Calculated properties

## Ba2P2Se6 (space group #14)
r2SCAN+rVV10 results
rms displacement at 298 K (Ba, a): 0.134 Å
rms displacement at 298 K (Ba, b): 0.137 Å
rms displacement at 298 K (Ba, c): 0.121 Å
rms displacement at 298 K (P, a): 0.108 Å
rms displacement at 298 K (P, b): 0.113 Å
rms displacement at 298 K (P, c): 0.103 Å

## hexagonal BaTcO3
DFT-r2SCAN results
rms displacement at 298 K (Ba, c): 0.083 Å
rms displacement at 298 K (Ba, perpendicular to c): 0.076 Å
rms displacement at 298 K (Tc, c): 0.055 Å
rms displacement at 298 K (Tc, perpendicular to c): 0.054 Å
rms displacement at 298 K (O, c): 0.081 Å
rms displacement at 298 K (O, perpendicular to c): 0.082 Å

## Ca2Ag3RuO6 (calcium silver ruthenium oxide) (space group #12)
DFT-r2SCAN results
rms displacement at 298 K (Ru, a): 0.068 Å
rms displacement at 298 K (Ru, b): 0.070 Å
rms displacement at 298 K (Ru, c): 0.068 Å
rms displacement at 298 K (O, a): 0.093 Å
rms displacement at 298 K (O, b): 0.093 Å
rms displacement at 298 K (O, c): 0.084 Å

## La3CuO6 (lanthanum copper oxide) (space group #10)
DFT-r2SCAN results
rms displacement at 298 K (La, a): 0.067 Å
rms displacement at 298 K (La, b): 0.073 Å
rms displacement at 298 K (La, c): 0.071 Å
rms displacement at 298 K (Cu, a): 0.072 Å
rms displacement at 298 K (Cu, b): 0.059 Å
rms displacement at 298 K (Cu, c): 0.069 Å

## Sr2NiTeO6 (space group #14)
r2SCAN+U results
rms displacement at 298 K (Te, a): 0.053 Å
rms displacement at 298 K (Te, b): 0.053 Å
rms displacement at 298 K (Te, c): 0.054 Å
rms displacement at 298 K (O, a): 0.089 Å
rms displacement at 298 K (O, b): 0.096 Å
rms displacement at 298 K (O, c): 0.091 Å

## C6H6Li2O6 (space group C2/m)
r2SCAN+rVV10 results
rms displacement at 298 K (Li, a): 0.119 Å
rms displacement at 298 K (Li, b): 0.161 Å
rms displacement at 298 K (Li, c): 0.114 Å
rms displacement at 298 K (H, a): 0.172 Å
rms displacement at 298 K (H, b): 0.208 Å
rms displacement at 298 K (H, c): 0.198 Å

## LiZnPSe4 (space group #82)
r2SCAN+rVV10 results
rms displacement at 298 K (Se, c): 0.145 Å
rms displacement at 298 K (Se, perpendicular to c): 0.121 Å

## NiAs-type CrSe
DFT-r2SCAN results
rms displacement at 298 K (Cr, c): 0.091 Å
rms displacement at 298 K (Cr, perpendicular to c): 0.105 Å
rms displacement at 298 K (Se, c): 0.104 Å
rms displacement at 298 K (Se, perpendicular to c): 0.092 Å

## AgAuS4 (silver gold sulfide) (space group #13)
DFT-r2SCAN results
rms displacement at 298 K (S, a): 0.105 Å
rms displacement at 298 K (S, b): 0.126 Å
rms displacement at 298 K (S, c): 0.102 Å

## Pr2TiO5 (praseodymium titanium oxide) (space group #62)
DFT-r2SCAN results
rms displacement at 298 K (O, a): 0.085 Å
rms displacement at 298 K (O, b): 0.075 Å
rms displacement at 298 K (O, c): 0.091 Å

## Co3Ga2Ge (cobalt gallium germanide) (space group #65)
DFT-r2SCAN results
rms displacement at 298 K (Co, a): 0.078 Å
rms displacement at 298 K (Co, b): 0.078 Å
rms displacement at 298 K (Co, c): 0.078 Å
rms displacement at 298 K (Ga, a): 0.068 Å
rms displacement at 298 K (Ga, b): 0.070 Å
rms displacement at 298 K (Ga, c): 0.070 Å

## MnCr2Se6 (manganese chromium selenide) (space group #12)
r2SCAN+rVV10 results
rms displacement at 298 K (Se, a): 0.097 Å
rms displacement at 298 K (Se, b): 0.091 Å
rms displacement at 298 K (Se, c): 0.101 Å

## Sr2Mg(BO3)2 (space group #12)
DFT-r2SCAN results
rms displacement at 298 K (B, a): 0.069 Å
rms displacement at 298 K (B, b): 0.068 Å
rms displacement at 298 K (B, c): 0.077 Å
rms displacement at 298 K (O, a): 0.078 Å
rms displacement at 298 K (O, b): 0.077 Å
rms displacement at 298 K (O, c): 0.103 Å

## Bi2FeO(SeO3)2Cl3 (space group #11)
r2SCAN+U+rVV10 results
rms displacement at 298 K (Se, a): 0.097 Å
rms displacement at 298 K (Se, b): 0.079 Å
rms displacement at 298 K (Se, c): 0.088 Å
rms displacement at 298 K (Cl, a): 0.117 Å
rms displacement at 298 K (Cl, b): 0.136 Å
rms displacement at 298 K (Cl, c): 0.127 Å

## Li2SiO3 (space group #36)
DFT-r2SCAN results
rms displacement at 298 K (O, a): 0.087 Å
rms displacement at 298 K (O, b): 0.082 Å
rms displacement at 298 K (O, c): 0.084 Å

## MgB2O4 (space group #60)
DFT-r2SCAN results
rms displacement at 298 K (O, a): 0.092 Å
rms displacement at 298 K (O, b): 0.086 Å
rms displacement at 298 K (O, c): 0.114 Å